Calculated properties

RhAuBi6 (R-3) by r²SCAN+rVV10 -> interband ε2 at 0.5 eV 124, interband ε2 at 0.75 eV 88, interband ε2 at 1 eV 72, interband ε2 at 1.25 eV 52, interband ε2 at 1.5 eV 40, interband ε2 at 2 eV 23
C11H7Co2N3O7 (P-1) by r²SCAN+rVV10 shifted to the HSE06 gap -> direct absorption edge (α = 1 μm⁻¹) 3.91 eV, calculated optical absorption onset relative to Eg 0.13 eV, direct absorption edge (α = 10 μm⁻¹) 4.85 eV, direct contribution to the absorption coefficient at 589 nm 0.00 per μm, limiting efficiency of a 0.5-micrometre-thick solar cell based on the direct absorption spectrum 0.1 %
Sr2CaSn5 (Cmcm) by r²SCAN -> reflectance (λ = 450 nm) 57 %, reflectance (λ = 550 nm) 60 %, reflectance (λ = 633 nm) 56 %, reflectance (λ = 650 nm) 56 %
Na2Li2SeS (P4mm) by HSE -> calculated bandgap 3.7 eV
YMnIr (Imma), (103) slab by r²SCAN -> surface energy per unit area 1.7 J m⁻²
MnP-type palladium monosilicide by r²SCAN -> partial DOS of Pd 4d states at EF per eV and Pd atom 0.16, partial DOS of Si 3p states at EF per eV and Si atom 0.24
Na5SbS4Cl2 (Amm2) by r²SCAN+rVV10 -> formation energy per atom -1.3 eV/atom
Cd2NiPaO6 (C2/m) by HSE -> calculated bandgap 2.1 eV
open-framework silicon (Si24) (Cmcm), +1.6% uniaxial strain along [001], other dimensions held by MS0 -> hole effective mass (harmonic mean over directions) 0.338 mₑ, total energy per atom referenced to zero strain 2.750 meV atom⁻¹, uniaxial stress σ (positive in tension) 2.551 GPa; vs experimental value: unstrained Si (Fd-3m): hole mass = 0.49 m_e (300 K)
C22H14N2 (P-1) by r²SCAN+rVV10 -> pressure coefficient of the band gap dE_g/dP -161 meV/GPa, calculated change in band gap per unit volumetric strain 1.48 eV, calculated direct-gap volume deformation potential aV 1.42 eV, bulk modulus under hydrostatic loading 9.2 GPa
In4PAsSb2 (Pmm2), at 6 GPa by r²SCANh -> calculated Eg^dir 0.971 eV
RbZnNpTe3 (Cmcm) by r²SCAN+rVV10 -> effective mass of electrons 0.42 mₑ
Mo5B2P (I4/mcm) by r²SCAN -> 4d-projected electron count per Mo site in the occupied bands 5.2, centroid of the occupied Mo 4d PDOS (EF = 0) -3.51 eV, 2p-projected electron count per B site in the occupied bands 2.5, centroid of the occupied B 2p PDOS (EF = 0) -4.65 eV, 3p-projected electron count per P site in the occupied bands 3.4, centroid of the occupied P 3p PDOS (EF = 0) -5.86 eV
Ba2PtHfO6 (Fm-3m), (110) surface, ending in half a plane of O over Ba2PtHfO2, from the bulk band edges by HSE -> surface IP 6.7 eV
Ca4Au4Bi3As (Imm2) by r²SCAN+SOC (remark: doubtful: it includes the strain energy of another functional's geometry) -> formation energy per atom -0.8 eV/atom
LaCuOSe (P4/nmm) by r²SCAN shifted to the HSE06 gap -> refractive index extrapolated to infinite wavelength 2.56, high-frequency dielectric constant 6.53, real part of the complex refractive index at 589 nm 2.73, long-wavelength Δn 0.099, birefringence (λ = 589 nm) 0.142, direct absorption edge (α = 1 μm⁻¹) 2.85 eV